DFT results

MgPb3S4 (space group Pm-3m); DFT-PBEsol (remark: doubtful: the cell and its end members may not have kept one structure); energy of mixing ΔE_mix (reference states: PbS and MgS, both in space group Fm-3m) 107.6 meV per atom